First-principles data

1. hexagonal Ni7Gd3B2 (space group P6_3/mmc): PBEsol+DMFT at 600 K with a fixed double counting, paramagnetic paramagnet's gap by DMFT 0.0 eV, mass enhancement by DMFT 1.21, electronic heat capacity coefficient γ by DMFT, per formula unit 15.1 mJ/(mol K²), largest instantaneous local moment along one axis by DMFT 1.05 μB, paramagnet's largest lasting local moment along one axis by DMFT 0.05 μB
2. Lu3Cu3Ga8 (space group Immm): DFT-r2SCAN elastic constant (C11) 179 GPa, elastic constant (C12) 82.7 GPa, elastic constant (C13) 54.2 GPa, elastic constant (C22) 118 GPa, elastic constant (C23) 75.5 GPa, elastic constant (C33) 166 GPa
3. BaSi2-type BaGe2, at a temperature of 600 K: DFT-r2SCAN lattice thermal conductivity (a) 0.50 W/(m K), lattice thermal conductivity (b) 0.62 W/(m K), lattice thermal conductivity (c) 0.57 W/(m K)
4. Li2CuHfO4 (space group I-4m2): DFT-HSE06 sizes of the largest moments within atomic spheres (Cu) 0.72 μB
5. rhombohedral Bi2PbO4 (space group R-3m): HSE06+D3 net magnetic moment 0.00 μB per atom
6. monoclinic Ga2Ca3Ge4O14 (space group C2): DFT-r2SCAN electron mass (at 11° from the normal to the ab plane) 0.38 m_e, electron mass (along b) 0.40 m_e, electron mass (at 11° from a) 0.41 m_e
7. tetragonal RhK2Cl2F4 (space group I4/mmm): DFT-r2SCAN magnetisation 0.067 T
8. film of Ti (0001) on ZrSiO4 (101) (zircon type): r²SCAN+rVV10 spacing 1.90 Å
9. monoclinic PbBaS2 (space group Pm): DFT-r2SCAN volume 30.8 Å³ per atom
10. A15 V3Ge (space group Pm-3n): OFR2 net magnetic moment 0.05 μB per atom
11. orthorhombic CdBa2Li2 (space group Immm): DFT-r2SCAN highest NQR line (Ba) 6.48 MHz, field gradient Vzz (Cd) -7.66 ×10²¹ V/m²
12. (113)-oriented orthorhombic CuNb3B3 surface (space group Cmcm): DFT-r2SCAN surface energy 3.08 J/m²
13. orthorhombic MgBaS2 (space group Pnma): r²SCAN+rVV10 mean Bader basin volume (Ba) 26.5 Å³, mean Bader basin volume (Mg) 6.2 Å³, mean Bader basin volume (S) 35.6 Å³
14. trigonal TaHfN2 (space group P-3m1), tin-on-hafnium substitution (SnHf), 1 out of 9: DFT-PBEsol density of states within about 0.4 eV of the Fermi level 0.352 states/eV per atom
15. monoclinic NbGaBaO5 (space group C2/c), electrons: r²SCAN with spin–orbit coupling Seebeck coefficient at 900 K (doping 1e+18 per cm³) -763 μV/K, Seebeck coefficient at 900 K (doping 1e+19 per cm³) -565 μV/K, Seebeck coefficient at 900 K (doping 1e+20 per cm³) -368 μV/K, Seebeck coefficient at 900 K (doping 1e+21 per cm³) -183 μV/K
16. Ba4InTe5 (space group I4): DFT-HSE06 computed least direct gap 0.58 eV, computed band gap with spin-orbit coupling 0.41 eV
17. (0001)-oriented rhombohedral In3Se4 surface (space group R-3m): DFT-r2SCAN surface energy 0.04 J/m²
18. Fd-3m NdMg2(100) on Cmcm SnSe(010): r²SCAN+rVV10 shortest distance across 3.03 Å, interface dipole -0.75 eV
19. Zn2GeSiAs4 (space group I-4), at 600 K: DFT-r2SCAN cubic forces at classical thermal displacements percent of harmonic 23, four phonon percent of heat carrying phonons scattering 17, tunnelling percent of conductivity 2
20. P63/mmc Ti(10-11) on P4mm BaTiO3(100): r²SCAN+rVV10 with HSE06 band edges (remark: this method failed a lab check: a barrier's change between two metals on one substrate) electron barrier 0.04 eV, hole barrier 3.25 eV
21. wurtzite AlN, germanium–oxygen complex (GeAl–ON): DFT-r2SCAN transition level above valence band (+2/0) 2.47 eV, transition level above valence band (0/-2) 4.78 eV
22. anatase TiO2 (space group I4_1/amd): DFT-r2SCAN computed band gap 2.52 eV [experimental value: band gap 3.2 eV (anatase, bulk value)]
23. tetragonal RaSiAs2 (space group I-42d): r²SCAN+rVV10 mean Bader charge (Ra) 1.39 e, mean Bader charge (Si) 1.08 e, mean Bader charge (As) -1.24 e
24. hexagonal V3Zn2O8 (space group P6_3mc): r²SCAN+U with independent particles and r²SCAN+U's gap spread of the onset of absorption between polarisations 0.05 eV, electronic permittivity by independent particles 7.36, absorption coefficient at 589 nm 3.28 per μm, limiting solar efficiency of a film 50 nm thick 13.3 %